DFT results

When K2BaO2 (P-3m1) is calculated with r2SCAN+rVV10, the maximum acousto-optical figure of merit n⁶p²/(ρv³) for longitudinal sound waves is 1.80 10⁻¹⁵ s³/kg, the maximum n⁷p²/(ρv) for Brillouin scattering is 35.1 10⁻⁹ m² s/kg, the mean refractive index change per unit pressure is 3.67 10⁻³ per GPa and the stress-optical constant C_max is 14.24 per TPa.